ordered Ba2AuAs0.5P0.5 (P2/m), electron carriers; HSE06 + SOC; Seebeck coefficient at 900 K (doping 1e+18 per cm³): -533 μV/K; Seebeck coefficient at 900 K (doping 1e+19 per cm³): -404 μV/K; Seebeck coefficient at 900 K (doping 1e+20 per cm³): -217 μV/K; Seebeck coefficient at 900 K (doping 1e+21 per cm³): -76 μV/K
PrTeCl (P4/nmm), electron carriers; r²SCAN + SOC (remark: The undoped crystal's own electrons and holes change the coefficient by 10 μV/K or more up to 10¹⁸ per cm³ at 600 K and up to 10¹⁹ at 900 K, and the second set's often at heavier doping and lower temperature too. Those values hang on the gap, and on giving electrons and holes the same relaxation time. r2SCAN usually makes a gap too narrow. In the DFT code and without spin-orbit coupling, HSE06 gives these bands a gap of 1.01 eV); Seebeck coefficient at 900 K (doping 1e+18 per cm³): -114 μV/K; Seebeck coefficient at 900 K (doping 1e+19 per cm³): -281 μV/K; Seebeck coefficient at 900 K (doping 1e+20 per cm³): -147 μV/K
CaGa2S4 (Cccm), holes; r²SCAN + SOC; Seebeck coefficient at 900 K (doping 1e+18 per cm³): 737 μV/K; Seebeck coefficient at 900 K (doping 1e+19 per cm³): 539 μV/K; Seebeck coefficient at 900 K (doping 1e+20 per cm³): 341 μV/K; Seebeck coefficient at 900 K (doping 1e+21 per cm³): 153 μV/K
GeSi2S6 (C2/c), p-type conduction; HSE06 + SOC; Seebeck coefficient at 900 K (doping 1e+18 per cm³): 696 μV/K; Seebeck coefficient at 900 K (doping 1e+19 per cm³): 498 μV/K; Seebeck coefficient at 900 K (doping 1e+20 per cm³): 303 μV/K; Seebeck coefficient at 900 K (doping 1e+21 per cm³): 124 μV/K
CdIn4P4Se (R3m), p-type conduction; r²SCAN + SOC (remark: The undoped crystal's own electrons and holes change the coefficient by 10 μV/K or more up to 10¹⁸ per cm³ at 900 K, and the second set's often at heavier doping and lower temperature too. Those values hang on the gap, and on giving electrons and holes the same relaxation time. r2SCAN usually makes a gap too narrow. HSE06 gives these bands a gap of 1.24 eV); Seebeck coefficient at 900 K (doping 1e+18 per cm³): 589 μV/K; Seebeck coefficient at 900 K (doping 1e+19 per cm³): 454 μV/K; Seebeck coefficient at 900 K (doping 1e+20 per cm³): 265 μV/K; Seebeck coefficient at 900 K (doping 1e+21 per cm³): 110 μV/K
rhombohedral bismuth selenide, electron carriers; HSE06 + SOC; Seebeck coefficient at 900 K (doping 1e+19 per cm³): -129 μV/K; Seebeck coefficient at 900 K (doping 1e+20 per cm³): -107 μV/K
BeCdGe2P4 (I-4), holes; r²SCAN + SOC; Seebeck coefficient at 900 K (doping 1e+18 per cm³): 671 μV/K; Seebeck coefficient at 900 K (doping 1e+19 per cm³): 477 μV/K; Seebeck coefficient at 900 K (doping 1e+20 per cm³): 287 μV/K; Seebeck coefficient at 900 K (doping 1e+21 per cm³): 135 μV/K
CaAu2O4 (I41/a), holes; r²SCAN + SOC; Seebeck coefficient at 900 K (doping 1e+18 per cm³): 856 μV/K; Seebeck coefficient at 900 K (doping 1e+19 per cm³): 658 μV/K; Seebeck coefficient at 900 K (doping 1e+20 per cm³): 460 μV/K; Seebeck coefficient at 900 K (doping 1e+21 per cm³): 270 μV/K
BaAsSe2 (C2), p-type conduction; HSE06 + SOC; Seebeck coefficient at 900 K (doping 1e+18 per cm³): 759 μV/K; Seebeck coefficient at 900 K (doping 1e+19 per cm³): 561 μV/K; Seebeck coefficient at 900 K (doping 1e+20 per cm³): 363 μV/K; Seebeck coefficient at 900 K (doping 1e+21 per cm³): 168 μV/K
Sr2BiAlS5 (Cmc21), p-type conduction; HSE06 + SOC; Seebeck coefficient at 900 K (doping 1e+18 per cm³): 721 μV/K; Seebeck coefficient at 900 K (doping 1e+19 per cm³): 523 μV/K; Seebeck coefficient at 900 K (doping 1e+20 per cm³): 325 μV/K; Seebeck coefficient at 900 K (doping 1e+21 per cm³): 134 μV/K
scandium iodide (R-3), p-type conduction; r²SCAN + SOC; Seebeck coefficient at 900 K (doping 1e+18 per cm³): 684 μV/K; Seebeck coefficient at 900 K (doping 1e+19 per cm³): 486 μV/K; Seebeck coefficient at 900 K (doping 1e+20 per cm³): 290 μV/K; Seebeck coefficient at 900 K (doping 1e+21 per cm³): 108 μV/K
Cu2B2SeS3 (C2), holes; r²SCAN + SOC; Seebeck coefficient at 900 K (doping 1e+18 per cm³): 737 μV/K; Seebeck coefficient at 900 K (doping 1e+19 per cm³): 539 μV/K; Seebeck coefficient at 900 K (doping 1e+20 per cm³): 346 μV/K; Seebeck coefficient at 900 K (doping 1e+21 per cm³): 176 μV/K
W2MoS6 (P3m1), holes; HSE06 + SOC; Seebeck coefficient at 900 K (doping 1e+18 per cm³): 593 μV/K; Seebeck coefficient at 900 K (doping 1e+19 per cm³): 396 μV/K; Seebeck coefficient at 900 K (doping 1e+20 per cm³): 209 μV/K; Seebeck coefficient at 900 K (doping 1e+21 per cm³): 85 μV/K
schafarzikite-type zinc antimonite, electron carriers; r²SCAN + SOC; Seebeck coefficient at 900 K (doping 1e+18 per cm³): -750 μV/K; Seebeck coefficient at 900 K (doping 1e+19 per cm³): -551 μV/K; Seebeck coefficient at 900 K (doping 1e+20 per cm³): -354 μV/K; Seebeck coefficient at 900 K (doping 1e+21 per cm³): -160 μV/K
antimony trisulfide (P-1), p-type conduction; HSE06 + SOC; Seebeck coefficient at 900 K (doping 1e+18 per cm³): 705 μV/K; Seebeck coefficient at 900 K (doping 1e+19 per cm³): 507 μV/K; Seebeck coefficient at 900 K (doping 1e+20 per cm³): 310 μV/K; Seebeck coefficient at 900 K (doping 1e+21 per cm³): 133 μV/K
Sr2MgBiP (Cmc21), p-type conduction; HSE06 + SOC; Seebeck coefficient at 900 K (doping 1e+18 per cm³): 516 μV/K; Seebeck coefficient at 900 K (doping 1e+19 per cm³): 335 μV/K; Seebeck coefficient at 900 K (doping 1e+20 per cm³): 174 μV/K; Seebeck coefficient at 900 K (doping 1e+21 per cm³): 71 μV/K
SrCuSF (P4/nmm), p-type conduction; HSE06 + SOC; Seebeck coefficient at 900 K (doping 1e+18 per cm³): 743 μV/K; Seebeck coefficient at 900 K (doping 1e+19 per cm³): 544 μV/K; Seebeck coefficient at 900 K (doping 1e+20 per cm³): 346 μV/K; Seebeck coefficient at 900 K (doping 1e+21 per cm³): 149 μV/K
monoclinic Cu2GeS3 (Cc), holes; HSE06 + SOC; Seebeck coefficient at 900 K (doping 1e+18 per cm³): 710 μV/K; Seebeck coefficient at 900 K (doping 1e+19 per cm³): 517 μV/K; Seebeck coefficient at 900 K (doping 1e+20 per cm³): 323 μV/K; Seebeck coefficient at 900 K (doping 1e+21 per cm³): 148 μV/K
Ba3Lu4O9 (R3), p-type conduction; r²SCAN + SOC (remark: The holes are so heavy that they may hop rather than move in bands, which the calculation assumes); Seebeck coefficient at 900 K (doping 1e+18 per cm³): 834 μV/K; Seebeck coefficient at 900 K (doping 1e+19 per cm³): 636 μV/K; Seebeck coefficient at 900 K (doping 1e+20 per cm³): 437 μV/K; Seebeck coefficient at 900 K (doping 1e+21 per cm³): 239 μV/K
AgCd2AlTe4 (I-42m), electron carriers; HSE06 + SOC; Seebeck coefficient at 900 K (doping 1e+18 per cm³): -377 μV/K; Seebeck coefficient at 900 K (doping 1e+19 per cm³): -192 μV/K; Seebeck coefficient at 900 K (doping 1e+20 per cm³): -77 μV/K
Rb3(B12H12)Cl (R-3m), p-type conduction; r²SCAN + SOC (remark: The holes are so heavy that they may hop rather than move in bands, which the calculation assumes); Seebeck coefficient at 900 K (doping 1e+18 per cm³): 833 μV/K; Seebeck coefficient at 900 K (doping 1e+19 per cm³): 634 μV/K; Seebeck coefficient at 900 K (doping 1e+20 per cm³): 436 μV/K; Seebeck coefficient at 900 K (doping 1e+21 per cm³): 236 μV/K
LuBiO3 (R3c), holes; r²SCAN + SOC; Seebeck coefficient at 900 K (doping 1e+18 per cm³): 868 μV/K; Seebeck coefficient at 900 K (doping 1e+19 per cm³): 669 μV/K; Seebeck coefficient at 900 K (doping 1e+20 per cm³): 471 μV/K; Seebeck coefficient at 900 K (doping 1e+21 per cm³): 271 μV/K
Sr3Ga2N4 (Pnna), p-type conduction; r²SCAN + SOC; Seebeck coefficient at 900 K (doping 1e+18 per cm³): 842 μV/K; Seebeck coefficient at 900 K (doping 1e+19 per cm³): 644 μV/K; Seebeck coefficient at 900 K (doping 1e+20 per cm³): 446 μV/K; Seebeck coefficient at 900 K (doping 1e+21 per cm³): 247 μV/K
Mg9Si5 (P63/m), holes; r²SCAN + SOC (remark: The undoped crystal's own electrons and holes change the coefficient by 10 μV/K or more up to 10¹⁹ per cm³ at 300 K, up to 10¹⁹ at 600 K and up to 10²⁰ at 900 K, and the second set's often at heavier doping and lower temperature too. Those values, of which some even have their sign reversed, hang on the gap, and on giving electrons and holes the same relaxation time. r2SCAN usually makes a gap too narrow. HSE06 gives these bands a gap of 0.17 eV); Seebeck coefficient at 900 K (doping 1e+18 per cm³): -21 μV/K; Seebeck coefficient at 900 K (doping 1e+20 per cm³): 142 μV/K; Seebeck coefficient at 900 K (doping 1e+21 per cm³): 103 μV/K